In the lab, MgTi2O5 (Cmcm) shows a Young's modulus of 250 GPa (298 K) and a density of 3.66 g/cm³. In the lab, MgTi2O5 (karrooite (pseudobrookite type), Cmcm) shows a bulk modulus of 158 GPa (disordered cations, K' fixed at 4, high-pressure X-ray diffraction). With r²SCAN, we obtain for MgTi2O5 (space group Cmc21) a shear modulus G of 76.2 GPa, a Young's modulus E of 200 GPa, a Poisson's ratio of 0.31, a crystallographic density Dx of 3.66 g/cm³, a modulus of hydrostatic compression of 174 GPa and an elastic anisotropy index Aᵁ of 0.51.

Calculations on CsCl-type AuCd with r²SCAN yield a shear modulus G of 15 GPa and a Young's modulus E of 42 GPa.

Calculations on LiLa2YTa2O8F4 (space group C2/c) with r²SCAN yield a shear modulus G of 52 GPa and a Young's modulus E of 138 GPa.

With GGA-PBEsol, we obtain for Zr2C (space group P42/mnm) a shear modulus G of 83 GPa and a Young's modulus E of 214 GPa.

With r²SCAN, we obtain for Fe3Ir4 (space group I4/mmm) a shear modulus G of 114 GPa and a Young's modulus E of 298 GPa.

With r²SCAN, we obtain for Sc3CoRuGa4 (space group P-6) a shear modulus G of 61.7 GPa, a Young's modulus E of 157 GPa, a Poisson's ratio of 0.27, a crystallographic density Dx of 6.47 g/cm³, a modulus of hydrostatic compression of 113 GPa and an elastic anisotropy index Aᵁ of 0.29.

Calculations on LaRhZn (space group Pnma) with r2SCAN+rVV10 yield a shear modulus G of 28 GPa and a Young's modulus E of 77 GPa.

Calculations on ScTe2 (space group P-3m1) with r2SCAN+rVV10 yield a shear modulus G of 6 GPa and a Young's modulus E of 16 GPa.